Computed values

GGA-PBEsol run on MoTa3 in P4/mmm finished: conventional cell volume (Z = 1) = 67.89 Å³, volume per atom = 16.97 Å³
HSE run on HgZn2S3 in I212121 finished: conventional cell volume = 469.7 Å³, number of formula units Z = 4, volume per atom = 19.57 Å³
r²SCAN run on Mn2Ti3Hf in P4/mmm finished: conventional cell volume = 91.54 Å³, number of atoms in the cell = 6, volume per atom = 15.26 Å³
GGA-PBEsol run on Mn2EuP2 in P-3m1 finished: conventional cell volume (Z = 1) = 81.64 Å³, volume per atom = 16.33 Å³
PET-OMAD-S (machine-learned potential) run on HgZnTe2 in P-4m2 finished: conventional cell volume = 124.6 Å³, number of formula units Z = 1, volume per atom = 31.16 Å³
r²SCAN run on β-TaNO in P21/c finished: conventional cell volume (Z = 4) = 128.6 Å³
r²SCAN run on Ca2Y3LuO8 in Cm finished: conventional cell volume = 390.6 Å³, number of atoms in the cell = 28
r²SCAN run on Au9TiHf2 in P-3m1 finished: conventional cell volume = 218.4 Å³, number of formula units Z = 1
r²SCAN run on NbCoS2 in P21/c finished: conventional cell volume (32 atoms) = 496.6 Å³
r2SCAN0 run on potassium niobate in Pm-3m finished: conventional cell volume = 62.40 Å³, number of atoms in the cell = 5
GGA-PBE run on Ga6Fe6Tm in Immm finished: conventional cell volume (Z = 2) = 367.4 Å³, volume per atom = 14.13 Å³
CHGNet 0.3.0 (machine-learned potential) run on LaIrPd in Imma finished: conventional cell volume (Z = 4) = 238.0 Å³, volume per atom = 19.83 Å³
GGA-PBEsol run on cesium telluride in Fdd2 finished: conventional cell volume = 1279 Å³, number of atoms in the cell = 24
PET-OMAD-S (machine-learned potential) run on Al2In2AsSb3 in P3m1 finished: conventional cell volume = 241.0 Å³, number of atoms in the cell = 8
PET-OMAD-S (machine-learned potential) run on AuPt in Pm-3m finished: conventional cell volume = 32.02 Å³, number of atoms in the cell = 2
HSE run on NbCaBa2O6 in C2/m finished: conventional cell volume (Z = 2) = 306.0 Å³, volume per atom = 15.30 Å³
PET-OMat-S (machine-learned potential) run on CoCrGe in P-62m finished: conventional cell volume = 116.9 Å³, number of atoms in the cell = 9
r²SCAN run on AgGeP in R3m finished: conventional cell volume (hexagonal axes) = 175.1 Å³, number of atoms in the cell = 9
GGA-PBE run on Ru11Ir in Pmm2 finished: conventional cell volume (12 atoms) = 165.7 Å³
GGA-PBEsol run on PbAgSm in P63mc finished: conventional cell volume = 152.8 Å³, number of atoms in the cell = 6
HSE06+D3 run on In2Eu3P4 in Pnnm finished: conventional cell volume (Z = 2) = 438.7 Å³, volume per atom = 24.37 Å³
DFT-LDA run on AlGa4SbAs4 in R3m finished: conventional cell volume (hexagonal axes) = 700.7 Å³, number of atoms in the cell = 30, volume per atom = 23.36 Å³
PBE+D3(BJ) run on HfWSe4 in P-6m2 finished: conventional cell volume = 131.3 Å³, number of atoms in the cell = 6
r2SCAN+rVV10 run on BeC2N3 in C2/m finished: conventional cell volume (Z = 4) = 290.9 Å³
r2SCAN+D3(BJ) run on Sn4S7Te in Pm finished: conventional cell volume = 292.3 Å³, number of formula units Z = 1
r2SCAN+U run on IrCrO4 in Cmmm finished: conventional cell volume (12 atoms) = 122.5 Å³
r²SCAN run on SnZn3Si2O8 in C2/m finished: conventional cell volume = 352.6 Å³, number of atoms in the cell = 28, volume per atom = 12.59 Å³
PET-OMAD-S (machine-learned potential) run on Cd3BiBr2Cl in Pm finished: conventional cell volume = 261.8 Å³, number of atoms in the cell = 7
PET-OMat-S (machine-learned potential) run on Ca2Os2Ge2C in C2/m finished: conventional cell volume (Z = 2) = 258.3 Å³, volume per atom = 18.45 Å³
HSE run on Ge2Si in C2 finished: conventional cell volume (Z = 8) = 474.9 Å³
r²SCAN run on Al3AuRu2 in P4/mmm finished: conventional cell volume (6 atoms) = 84.18 Å³, volume per atom = 14.03 Å³
PET-OMat-S (machine-learned potential) run on CGeSi3 in Imm2 finished: conventional cell volume = 323.5 Å³, number of atoms in the cell = 20, volume per atom = 16.17 Å³